Formula  Symmetry  Method  Cell volume (Z = 2) [Å³]
B5N4Sb  Imm2  DFT-r2SCAN  161.5